Calculated properties

When the (103) surface of AgCuBeSiTe4 in I-4 is calculated with r2SCAN+rVV10, the surface energy is 0.57 J/m².

When the (010) face of CoPTe in Pca21, no. 29 (5.8 Å thick) is calculated with r²SCAN, the surface energy is 0.57 J/m².

Experiment gives Co (Fm-3m) a mean surface energy of 2.282 J/m² (high temperature, near melting point). When the (110) surface of Co in Fm-3m is calculated with r²SCAN, the surface energy is 2.75 J/m².

When the (11-20) surface of GaAl3PSb3 in R3m (4.2 Å film) is calculated with HSE06 (remark: doubtful: it includes the strain energy of another functional's geometry), the surface energy is 0.46 J/m².

When the (101) surface of InGaGe2Te in Imma is calculated with r2SCAN+rVV10, the surface energy is 0.71 J/m².

We ran r2SCAN+rVV10 on the (1-10) face of C14H18Cu2N2O14 in P-1, no. 2 (terminated by O (out of CO) over H (out of 3 H), a half layer of H, a half layer of O, a half layer of C, a half layer of O, a half layer of H, 2 H (out of 3 H), CO, C (out of CO) and C2H2) and found that its surface energy is 0.36 J/m².

When the (010) face of Al2Ga2InSb5 in Cm, no. 8 (8.8 Å thick) is calculated with r²SCAN, the surface energy is 0.55 J/m².

When the (110) face of Pd7Ti3 in C2/m, no. 12 is calculated with r²SCAN, the surface energy is 1.96 J/m².